Compound  Symmetry  Functional  Result
Y6BiAs3Se2  C2/m  r2SCAN+rVV10  orbital-resolved DOS at E_F for Y 4d (eV⁻¹ per Y atom) 0.48; orbital-resolved DOS at E_F for Bi 6s (eV⁻¹ per Bi atom) 0.002; orbital-resolved DOS at E_F for Bi 6p (eV⁻¹ per Bi atom) 0.12; orbital-resolved DOS at E_F for As 4s (eV⁻¹ per As atom) 0.003; orbital-resolved DOS at E_F for As 4p (eV⁻¹ per As atom) 0.068; orbital-resolved DOS at E_F for Se 4p (eV⁻¹ per Se atom) 0.065
CaRhIn2  Cmcm  r2SCAN  orbital-resolved DOS at E_F for Ca 3d (eV⁻¹ per Ca atom) 0.27; orbital-resolved DOS at E_F for Rh 4d (eV⁻¹ per Rh atom) 0.47; orbital-resolved DOS at E_F for In 5s (eV⁻¹ per In atom) 0.051; orbital-resolved DOS at E_F for In 5p (eV⁻¹ per In atom) 0.44
Y5Rh6Zn  Immm  r2SCAN  orbital-resolved DOS at E_F for Y 4d (eV⁻¹ per Y atom) 0.25; orbital-resolved DOS at E_F for Rh 4d (eV⁻¹ per Rh atom) 0.18; orbital-resolved DOS at E_F for Zn 3d (eV⁻¹ per Zn atom) 0.005
Co3RhAl4  P4/mmm  r2SCAN  orbital-resolved DOS at E_F for Co 3d (eV⁻¹ per Co atom) 0.35; orbital-resolved DOS at E_F for Rh 4d (eV⁻¹ per Rh atom) 0.15; orbital-resolved DOS at E_F for Al 3p (eV⁻¹ per Al atom) 0.10
BaZrAs2  R-3m  r2SCAN+rVV10  orbital-resolved DOS at E_F for Ba 5d (eV⁻¹ per Ba atom) 0.12; orbital-resolved DOS at E_F for Zr 4d (eV⁻¹ per Zr atom) 0.15; orbital-resolved DOS at E_F for As 4s (eV⁻¹ per As atom) 0.001; orbital-resolved DOS at E_F for As 4p (eV⁻¹ per As atom) 0.12
LaRh4O8  C2/m  r2SCAN  orbital-resolved DOS at E_F for La 5d (eV⁻¹ per La atom) 0.028; orbital-resolved DOS at E_F for La 4f (eV⁻¹ per La atom) 0.015; orbital-resolved DOS at E_F for Rh 4d (eV⁻¹ per Rh atom) 0.30; orbital-resolved DOS at E_F for O 2p (eV⁻¹ per O atom) 0.088
CaSc2Se3  Immm  r2SCAN  orbital-resolved DOS at E_F for Ca 3d (eV⁻¹ per Ca atom) 0.25; orbital-resolved DOS at E_F for Sc 3d (eV⁻¹ per Sc atom) 1.15; orbital-resolved DOS at E_F for Se 4p (eV⁻¹ per Se atom) 0.056
Sc5Ni4Ir  P4/mmm  r2SCAN  orbital-resolved DOS at E_F for Sc 3d (eV⁻¹ per Sc atom) 0.45; orbital-resolved DOS at E_F for Ni 3d (eV⁻¹ per Ni atom) 0.43; orbital-resolved DOS at E_F for Ir 5d (eV⁻¹ per Ir atom) 0.22
BaPdSb  I4_1md  r2SCAN+rVV10  orbital-resolved DOS at E_F for Ba 5d (eV⁻¹ per Ba atom) 0.31; orbital-resolved DOS at E_F for Pd 4d (eV⁻¹ per Pd atom) 0.37; orbital-resolved DOS at E_F for Sb 5s (eV⁻¹ per Sb atom) 0.014; orbital-resolved DOS at E_F for Sb 5p (eV⁻¹ per Sb atom) 0.78
Ti5Ga3S  P6_3/mcm  r2SCAN  orbital-resolved DOS at E_F for Ti 3d (eV⁻¹ per Ti atom) 0.89; orbital-resolved DOS at E_F for Ga 4s (eV⁻¹ per Ga atom) 0.005; orbital-resolved DOS at E_F for Ga 4p (eV⁻¹ per Ga atom) 0.14; orbital-resolved DOS at E_F for S 3p (eV⁻¹ per S atom) 0.077
Y2Zn15Al2  R-3m  r2SCAN  orbital-resolved DOS at E_F for Y 4d (eV⁻¹ per Y atom) 0.48; orbital-resolved DOS at E_F for Zn 3d (eV⁻¹ per Zn atom) 0.005; orbital-resolved DOS at E_F for Al 3p (eV⁻¹ per Al atom) 0.16
Sc2Zr  R32  r2SCAN  orbital-resolved DOS at E_F for Sc 3d (eV⁻¹ per Sc atom) 0.89; orbital-resolved DOS at E_F for Zr 4d (eV⁻¹ per Zr atom) 1.07